## ordered Ta0.5Nb0.5W3 (P4/mmm), neutral tantalum on the niobium site, 32-atom supercell, referenced to the pure elements
HSE results
remark: doubtful: it includes the strain energy of another functional's geometry
formation energy E_f: -0.09 eV

## δ-molybdenum mononitride (P6_3mc)
B3LYP results
ΔEf: -0.32 eV/atom
lab value: MoN (phase not stated): formation enthalpy = -70 kJ/mol

## Cu15Zn4In (P4/mmm)
r²SCAN results
absorptive part of the interband relative permittivity at 3 eV: 9.2
absorptive part of the interband relative permittivity at 5 eV: 6.2

## Bi4Te0.75Se2.25 (R-3m), statistically disordered mixed crystal
r2SCAN+rVV10 results
mixing enthalpy: 6.6 meV per atom
enthalpic interaction parameter: 0.082 eV per shared site
crystallographic density Dx: 8.28 g cm⁻³
excess volume relative to Vegard's law: 0.6 %

## Ba3 Ge6 N4 O9 (P3)
r²SCAN results
F_vib(50 K): 70 meV per atom
F_vib(100 K): 67 meV per atom
F_vib(200 K): 56 meV per atom
F_vib(298 K): 37 meV per atom
F_vib(600 K): -57 meV per atom
F_vib(1000 K): -236 meV per atom

## As1 N1 Sr6 (C2/m), uniaxial strain ε = -3% along [100]
r²SCAN results
atomic volume: 39.9 Å³ per atom

## salesite basic copper iodate, at a temperature of 300 K
r2SCAN+rVV10 results
phonon thermal conductivity (κph): 3.3 W/(m·K)
isotope-pure lattice thermal conductivity (LTC): 3.3 W/(m·K)
phonon thermal conductivity for a grain size of 100 nm: 2.7 W/(m·K)
phonon thermal diffusivity: 1.3 mm²/s
constant-volume heat capacity: 2.43 MJ/(m³ K)

## Ge2 Mn2 O7 (C2/m)
r2SCAN+U results
dNN(Ge–O): 1.72 angstrom
dNN(Mn–O): 1.93 angstrom

## Co4 La3 Y1 (Imm2)
r²SCAN results
Y–neighbour distance averaged over the 6 closest atoms: 2.948 angstrom

## Ir1 Ni1 (Pmma)
r²SCAN results
plasma energy: 4.47 eV
√⟨v_F²⟩: 2.79 ×10⁵ m/s
resistivity–mean free path product (ρλ): 7.74 ×10⁻¹⁶ Ω m²
minimum plasma energy ħω_p: 3.62 eV
maximum plasma energy ħω_p: 4.88 eV
resistivity scaling figure of merit ρλ for the best axis: 6.27 ×10⁻¹⁶ Ω m²

## Mg(BF4)F (C2/c), electrons
HSE06 with spin–orbit coupling results
peak relaxation-time-normalized power factor at room temperature: 3.3 ×10¹⁰ W/(m K² s)
peak relaxation-time-normalized power factor at 600 K: 9.3 ×10¹⁰ W/(m K² s)
peak relaxation-time-normalized power factor at 900 K: 17 ×10¹⁰ W/(m K² s)

## ordered W0.75Mo0.25 (Immm)
r²SCAN results
G: 153 GPa
Young's modulus (Y): 393 GPa
lateral contraction ratio ν: 0.29
crystallographic density Dx: 17 g cm⁻³
bulk modulus: 309 GPa
Ranganathan–Ostoja-Starzewski anisotropy index: 0.05

## C6 Mn2 P6 Ru1 (P-31m)
GGA-PBEsol results
remark: not the ground state
lowest optical phonon frequency at Γ (imaginary shown as negative): 23.46 cm^-1

## Pb3CdSe4 (Amm2), at 2 GPa
TASK results
photon energy at which the absorption coefficient reaches 10 μm⁻¹: 2.307 eV
power reflection coefficient at 589 nm: 37.63 %
real part of the complex refractive index at 589 nm: 4.168
real part of the complex refractive index at 193 nm: 1.209
extinction coefficient at 193 nm: 2.022

## Ni1 O10 Ta2 Te2 (P-1)
r2SCAN+U results
elastic stiffness constant C45: -2.7 GPa
elastic stiffness constant C46: -6.4 GPa
elastic stiffness constant C56: 2.7 GPa

## CaO2 (I4/mmm)
GW (G₀W₀@r2SCAN) results
calculated band gap Eg: 6.42 eV

## Gd1 O7 Sb1 Sc1 Y1 (Imma), at a temperature of 300 K
r²SCAN results
size of cubic forces relative to harmonic forces in per cent for classical thermal motion: 13
percent of heat-carrying phonon scattering due to four-phonon processes: 14
coherences' conductivity κC as a percentage of total lattice thermal conductivity: 27

## Ca3 Se1 Te2 (Immm), n-type carriers
r2SCAN with spin–orbit coupling results
peak relaxation-time-normalized power factor at room temperature: 11 ×10¹⁰ W/(m K² s)
peak relaxation-time-normalized power factor at 600 K: 28 ×10¹⁰ W/(m K² s)
peak relaxation-time-normalized power factor at 900 K: 48 ×10¹⁰ W/(m K² s)

## Na2HfF6 (P-31m)
GGA-PBEsol results
lowest optical phonon frequency at Γ (imaginary shown as negative): 73.81 cm^-1
ε∞ (isotropic average): 2.061
long-wavelength index of refraction (isotropic average): 1.435
ne − no: 0.006

## HfAsTe (Immm)
r²SCAN results
Bader partial charge averaged over Hf sites: 1.70 e
Bader partial charge averaged over As sites: -0.90 e
Bader partial charge averaged over Te sites: -0.79 e

## Fr2NpBr6 (Fm-3m), 237Np Mössbauer spectrum
r²SCAN results
δ(Np) relative to NpAl2: -3 mm/s

## η-Nb3Fe3N (Fd-3m)
r²SCAN results
elastic stiffness constant C11: 389 GPa
elastic stiffness constant C12: 132 GPa
elastic stiffness constant C44: 108 GPa

## cesium hexafluorozirconate (P-3m1)
r²SCAN results
bulk modulus K: 25 GPa

## C11H16ClN5O2 (Cc)
r2SCAN+rVV10 results
elastic stiffness constant C11: 37.9 GPa
elastic stiffness constant C12: 7.2 GPa
elastic stiffness constant C13: 9.0 GPa
elastic stiffness constant C22: 17.9 GPa
elastic stiffness constant C23: 10.5 GPa
elastic stiffness constant C33: 19.8 GPa

## Ca2RhPt3Ge4 (P-4m2)
r²SCAN results
Vzz(Ca): 1.09 ×10²¹ V/m²
Ca-site field-gradient asymmetry parameter: 0.07
Ca NQCC (absolute value): 1.07 MHz
maximum calcium nuclear quadrupole resonance (NQR) frequency: 0.230 MHz
Rh-site field-gradient asymmetry parameter: 0.00

## Bi1 O3 Zn1 (R3)
r²SCAN results
calculated Eg (direct): 1.46 eV

## Ge4 Ir1 Pd2 Pt1 (Pm)
PET-OMAD-S (machine-learned potential) results
atomic volume: 15.7 Å³ per atom

## RbYBr4 (C2/c), (130) surface
r2SCAN+rVV10 results
remark: perhaps lowered by a distortion
surface energy γ: 0.13 J m⁻²

## Ga1 In3 Zr5 (P6_3/mcm)
r²SCAN results
atomic volume: 21.8 Å³ per atom

## Na2CeNpN4 (P2/m)
r2SCAN shifted to the HSE06 gap results
calculated energy difference ΔE (absorption onset minus band gap): 0.26 eV
threshold energy for direct absorption of 10 per micrometer: 2.98 eV
absorption coefficient at 589 nm from direct transitions: 0.00 per μm
ideal solar cell efficiency for a 0.5 μm thick absorber with direct absorption only: 12.5 %

## lithium niobite (LiNbO2), at a temperature of 600 K
r²SCAN results
size of cubic forces relative to harmonic forces in per cent for classical thermal motion: 16
percent of heat-carrying phonon scattering due to four-phonon processes: 24
coherences' conductivity κC as a percentage of total lattice thermal conductivity: 3

## Mg1 Pd1 Y1 (P-62m)
r²SCAN results
avg. Bader vol. (Y): 17.4 Å^3
avg. Bader vol. (Mg): 8.2 Å^3
avg. Bader vol. (Pd): 39.4 Å^3